At the DFT (r2SCAN) level, tetragonal intermetallic CaHfRh2 (P4/mmm) shows an ε2^inter(3 eV) of 7.8 and an ε2^inter(5 eV) of 11.
According to DFT (r2SCAN), rhombohedral intermetallic Sc4Ru3Sn (R-3m) has an ε2^inter(0.5 eV) of 55, an ε2^inter(0.75 eV) of 43, an ε2^inter(1 eV) of 43, an ε2^inter(1.25 eV) of 28, an ε2^inter(1.5 eV) of 23 and an ε2^inter(2 eV) of 13.
At the DFT (r2SCAN) level, Ti2GeH (I4/mcm) shows an ε2^inter(3 eV) of 13 and an ε2^inter(5 eV) of 10.
At the DFT (r2SCAN) level, tetragonal intermetallic Ti8FeNi3 (P4/mmm) shows an ε2^inter(3 eV) of 17 and an ε2^inter(5 eV) of 9.2.
At the DFT (r2SCAN) level, tetragonal intermetallic TiPd5Al (P4/mmm) shows an ε2^inter(3 eV) of 19 and an ε2^inter(5 eV) of 6.1.
At the DFT (r2SCAN) level, rhombohedral intermetallic SrAg9Sn2 (R-3m) shows an ε2^inter(3 eV) of 8.1 and an ε2^inter(5 eV) of 3.6.
At the DFT (r2SCAN) level, hexagonal intermetallic Ba2Ag6Zn3 (P-62m) shows an ε2^inter(3 eV) of 5.1 and an ε2^inter(5 eV) of 3.9.
According to DFT (r2SCAN), monoclinic intermetallic La6Co2Ru (C2/m) has an ε2^inter(3 eV) of 17 and an ε2^inter(5 eV) of 5.8.